DFT results

* Tl₂PuBr₂Cl₄ [C2/m, no. 12]: r2SCAN+U sizes of spin moments (with spin-orbit coupling, Pu) 3.70 μB, net spin moment (with spin-orbit coupling) 3.86 μB per formula unit
* Ba₂NpTiS₆ [Fm3̄m, no. 225]: r2SCAN+rVV10 sizes of spin moments (with spin-orbit coupling, Np) 2.60 μB, net spin moment (with spin-orbit coupling) 2.85 μB per formula unit
* Rb₃UI₂Cl₆ [C2/m, no. 12]: r2SCAN+U sizes of spin moments (with spin-orbit coupling, U) 1.07 μB, net spin moment (with spin-orbit coupling) 0.93 μB per formula unit
* Sc12HfAl3 [P4/mmm]: DFT (r2SCAN) sizes of spin moments (with spin-orbit coupling, Hf) 0.20 μB, net spin moment (with spin-orbit coupling) 2.74 μB per formula unit
* Fe2PtAl3 [P4/mmm]: DFT (r2SCAN) sizes of spin moments (with spin-orbit coupling, Fe) 1.88 μB
* Mn₂Co₃IrGa₂ [P4̄m2, no. 115]: DFT (r2SCAN) sizes of spin moments (with spin-orbit coupling, Mn) 3.12 μB, sizes of spin moments (with spin-orbit coupling, Co) 1.10 μB, net spin moment (with spin-orbit coupling) 8.97 μB per formula unit
* EuPt4Ge12 [Im-3]: DFT (r2SCAN) sizes of spin moments (with spin-orbit coupling, Eu) 6.76 μB
* Ba₃Np₂VO₉ [Cc, no. 9]: r2SCAN+U sizes of spin moments (with spin-orbit coupling, V) 1.49 μB, net spin moment (with spin-orbit coupling) 1.02 μB per formula unit
* Na4FeSbO6 [C2]: r2SCAN+U sizes of spin moments (with spin-orbit coupling, Fe) 4.02 μB
* filled skutterudite SrCo₄Sb₁₂: DFT (r2SCAN) sizes of spin moments (with spin-orbit coupling, Co) 0.58 μB, net spin moment (with spin-orbit coupling) 1.99 μB per formula unit
* TiMoSn [I4/mmm]: DFT (r2SCAN) sizes of spin moments (with spin-orbit coupling, Ti) 0.17 μB
* FeAmI₆ [C2/m, no. 12]: r2SCAN+U+rVV10 sizes of spin moments (with spin-orbit coupling, Fe) 3.66 μB, sizes of spin moments (with spin-orbit coupling, Am) 5.62 μB, sizes of spin moments (with spin-orbit coupling, I) 0.13 μB, net spin moment (with spin-orbit coupling) 1.09 μB per formula unit
* K2CrWN4 [P1]: DFT (r2SCAN) sizes of spin moments (with spin-orbit coupling, Cr) 1.35 μB
* rock-salt PuSb: r2SCAN+rVV10 sizes of spin moments (with spin-orbit coupling, Pu) 4.81 μB
* FrFeCr2O8 [P-3]: r2SCAN+U sizes of spin moments (with spin-orbit coupling, Fe) 4.00 μB
* Cr₅Te₈ [P3̄m1, no. 164]: r2SCAN+rVV10 sizes of spin moments (with spin-orbit coupling, Te) 0.21 μB, net spin moment (with spin-orbit coupling) 14.53 μB per formula unit